Calculated properties

Task: estimate the r²SCAN+rVV10 result for Ba5SiSb2 in Pnma, orthorhombic.
Answer: second-order elastic constant C11 39.8 GPa, second-order elastic constant C12 16.5 GPa, second-order elastic constant C13 12.2 GPa, second-order elastic constant C22 54.9 GPa, second-order elastic constant C23 25.3 GPa and second-order elastic constant C33 43.6 GPa

Task: estimate the r²SCAN+rVV10 result for Cs3PaPu2S6 in C2/m.
Answer: second-order elastic constant C46 10.7 GPa

Task: estimate the r²SCAN+U result for Ni2MnPtO8 in P2/m, monoclinic.
Answer: second-order elastic constant C11 208 GPa, second-order elastic constant C12 71.9 GPa, second-order elastic constant C13 123 GPa, second-order elastic constant C22 350 GPa, second-order elastic constant C23 102 GPa and second-order elastic constant C33 225 GPa

Q: What does DFT (r2SCAN) give for Ba2PtAg in Amm2, orthorhombic?
A: The second-order elastic constant C44 is 14.7 GPa, the second-order elastic constant C55 is 19.1 GPa and the second-order elastic constant C66 is 19.3 GPa.

Task: estimate the r²SCAN+rVV10 result for ordered In0.25Ga0.75Se in P6_3mc, hexagonal.
Answer: second-order elastic constant C11 93.2 GPa, second-order elastic constant C12 26.7 GPa, second-order elastic constant C13 10.5 GPa, second-order elastic constant C33 33.8 GPa and second-order elastic constant C44 9.2 GPa

Task: estimate the DFT (r2SCAN) result for Ba2Al6O11 in Pnnm.
Answer: second-order elastic constant C44 56.3 GPa, second-order elastic constant C55 78.1 GPa and second-order elastic constant C66 77.5 GPa

Q: What does r²SCAN+rVV10 give for La6CP2S3 in C2/m?
A: The second-order elastic constant C44 is 78.8 GPa, the second-order elastic constant C55 is 41.9 GPa, the second-order elastic constant C66 is 36.6 GPa, the second-order elastic constant C15 is 19.6 GPa, the second-order elastic constant C25 is -10.0 GPa and the second-order elastic constant C35 is -7.2 GPa.

Task: estimate the DFT (r2SCAN) result for HfFeRhGa in F-43m.
Answer: second-order elastic constant C11 288 GPa, second-order elastic constant C12 117 GPa and second-order elastic constant C44 105 GPa

Task: estimate the DFT (r2SCAN) result for WRu4Ga3 in R-3m, rhombohedral.
Answer: second-order elastic constant C11 401 GPa, second-order elastic constant C12 180 GPa, second-order elastic constant C13 177 GPa, second-order elastic constant C33 401 GPa, second-order elastic constant C44 104 GPa and second-order elastic constant C14 1.3 GPa

Task: estimate the DFT (r2SCAN) result for Hf2Pt2AlBi in I-42d.
Answer: second-order elastic constant C11 214 GPa, second-order elastic constant C12 107 GPa, second-order elastic constant C13 103 GPa, second-order elastic constant C33 214 GPa, second-order elastic constant C44 72.5 GPa and second-order elastic constant C66 71.4 GPa

Task: estimate the r²SCAN+rVV10 result for Rb2SnAs2 in Ibam, orthorhombic.
Answer: second-order elastic constant C44 1.6 GPa, second-order elastic constant C55 7.8 GPa and second-order elastic constant C66 7.3 GPa

Q: What does DFT (r2SCAN) give for Mn5Co6Si in Immm, orthorhombic?
A: The second-order elastic constant C11 is 409 GPa, the second-order elastic constant C12 is 157 GPa, the second-order elastic constant C13 is 78.7 GPa, the second-order elastic constant C22 is 333 GPa, the second-order elastic constant C23 is 155 GPa and the second-order elastic constant C33 is 411 GPa.

Task: estimate the DFT (r2SCAN) result for SrAg(SO4)2 in P-1, triclinic.
Answer: second-order elastic constant C45 0.5 GPa, second-order elastic constant C46 -0.8 GPa and second-order elastic constant C56 -8.6 GPa

Task: estimate the DFT (r2SCAN) result for MgNiRuGa in Pmmm, orthorhombic.
Answer: second-order elastic constant C44 77.9 GPa, second-order elastic constant C55 93.3 GPa and second-order elastic constant C66 127 GPa

Task: estimate the r²SCAN+rVV10 result for LiGaI3 in P2_1/m, monoclinic.
Answer: second-order elastic constant C44 9.8 GPa, second-order elastic constant C55 7.9 GPa, second-order elastic constant C66 9.9 GPa, second-order elastic constant C15 -0.3 GPa, second-order elastic constant C25 0.9 GPa and second-order elastic constant C35 1.6 GPa

Task: estimate the DFT (r2SCAN) result for NaCu3Ru4O12 in Im-3, cubic.
Answer: second-order elastic constant C11 434 GPa, second-order elastic constant C12 139 GPa and second-order elastic constant C44 82.7 GPa

Task: estimate the DFT (r2SCAN) result for Cu2Si in Immm, orthorhombic.
Answer: second-order elastic constant C11 180 GPa, second-order elastic constant C12 124 GPa, second-order elastic constant C13 105 GPa, second-order elastic constant C22 202 GPa, second-order elastic constant C23 113 GPa and second-order elastic constant C33 311 GPa

Task: estimate the DFT (r2SCAN) result for ScNiZn11 in C2/m, monoclinic.
Answer: second-order elastic constant C44 77.5 GPa, second-order elastic constant C55 55.9 GPa, second-order elastic constant C66 43.2 GPa, second-order elastic constant C15 -4.7 GPa, second-order elastic constant C25 1.9 GPa and second-order elastic constant C35 4.6 GPa

Q: What does DFT (r2SCAN) give for Ti8PdZn3 in P4/mmm?
A: The second-order elastic constant C11 is 202 GPa, the second-order elastic constant C12 is 70.2 GPa, the second-order elastic constant C13 is 116 GPa, the second-order elastic constant C33 is 146 GPa, the second-order elastic constant C44 is 112 GPa and the second-order elastic constant C66 is 55.3 GPa.

Q: What does DFT (r2SCAN) give for PtAsP in P2_13, cubic?
A: The second-order elastic constant C11 is 380 GPa, the second-order elastic constant C12 is 66.0 GPa and the second-order elastic constant C44 is 93.2 GPa.

Task: estimate the DFT (r2SCAN) result for YPd2Au3 in Imm2, orthorhombic.
Answer: second-order elastic constant C11 227 GPa, second-order elastic constant C12 91.1 GPa, second-order elastic constant C13 122 GPa, second-order elastic constant C22 196 GPa, second-order elastic constant C23 116 GPa and second-order elastic constant C33 185 GPa

Task: estimate the r²SCAN+U and HSE06 result for Mn2(PO4)Cl in Pna2_1, orthorhombic.
Answer: second-order elastic constant C11 135 GPa, second-order elastic constant C12 62.5 GPa, second-order elastic constant C13 52.7 GPa, second-order elastic constant C22 108 GPa, second-order elastic constant C23 55.4 GPa and second-order elastic constant C33 119 GPa

Q: What does DFT (r2SCAN) give for SrRhAg in Imma, orthorhombic?
A: The second-order elastic constant C44 is 41.7 GPa, the second-order elastic constant C55 is 41.0 GPa and the second-order elastic constant C66 is 26.6 GPa.

Task: estimate the DFT (r2SCAN) result for Sr2Pd4AgGa3 in P-4m2, tetragonal.
Answer: second-order elastic constant C11 106 GPa, second-order elastic constant C12 62.6 GPa, second-order elastic constant C13 84.2 GPa, second-order elastic constant C33 112 GPa, second-order elastic constant C44 25.3 GPa and second-order elastic constant C66 9.9 GPa

Task: estimate the DFT (r2SCAN) result for Ti5MoRu4 in P4/mmm, tetragonal.
Answer: second-order elastic constant C11 386 GPa, second-order elastic constant C12 151 GPa, second-order elastic constant C13 123 GPa, second-order elastic constant C33 400 GPa, second-order elastic constant C44 78.7 GPa and second-order elastic constant C66 79.0 GPa

Task: estimate the r²SCAN+rVV10 result for C18H20CuN2O4 in P-1, triclinic.
Answer: second-order elastic constant C45 -0.1 GPa, second-order elastic constant C46 -3.2 GPa and second-order elastic constant C56 1.0 GPa

Q: What does r²SCAN+rVV10 give for Sb16Se3 in R-3m, rhombohedral?
A: The second-order elastic constant C11 is 96.4 GPa, the second-order elastic constant C12 is 32.2 GPa, the second-order elastic constant C13 is 26.8 GPa, the second-order elastic constant C33 is 39.8 GPa, the second-order elastic constant C44 is 36.4 GPa and the second-order elastic constant C14 is 18.6 GPa.

Task: estimate the DFT (r2SCAN) result for Nb4FeGe3 in I4/mcm, tetragonal.
Answer: second-order elastic constant C11 325 GPa, second-order elastic constant C12 133 GPa, second-order elastic constant C13 92.4 GPa, second-order elastic constant C33 350 GPa, second-order elastic constant C44 68.7 GPa and second-order elastic constant C66 121 GPa

Q: What does DFT (r2SCAN) give for La2Cu7Ga3 in P2/m, monoclinic?
A: The second-order elastic constant C44 is 44.0 GPa, the second-order elastic constant C55 is 38.3 GPa, the second-order elastic constant C66 is 60.8 GPa, the second-order elastic constant C15 is -0.5 GPa, the second-order elastic constant C25 is 4.6 GPa and the second-order elastic constant C35 is -1.0 GPa.

Q: What does r²SCAN+rVV10 and r²SCAN give for (H3O)Al(H5O2)F5·2H2O in Pc, monoclinic?
A: The second-order elastic constant C46 is -4.3 GPa.

Task: estimate the DFT (r2SCAN) result for clinopyroxene CaZnGe2O6 in C2/c.
Answer: second-order elastic constant C44 58.3 GPa, second-order elastic constant C55 39.4 GPa, second-order elastic constant C66 49.1 GPa, second-order elastic constant C15 20.4 GPa, second-order elastic constant C25 10.5 GPa and second-order elastic constant C35 8.4 GPa

Q: What does DFT (r2SCAN) give for Cu2Au2Ge in C2/m, monoclinic (remark: elastically unstable)?
A: The second-order elastic constant C11 is 171 GPa, the second-order elastic constant C12 is 111 GPa, the second-order elastic constant C13 is 124 GPa, the second-order elastic constant C22 is 166 GPa, the second-order elastic constant C23 is 105 GPa and the second-order elastic constant C33 is 183 GPa.